DFT results

| Formula | Space group | Method | Remark | Electro-optic coefficient r53 [pm/V] | Electro-optic coefficient r13 [pm/V] | Electro-optic coefficient r23 [pm/V] | Electro-optic coefficient r51 [pm/V] |
|---|---|---|---|---|---|---|---|
| Ca4YO(BO3)3 | Cm | r²SCAN | signs depend on the cell's orientation | 0.83 | 0.73 | -0.65 | 0.42 |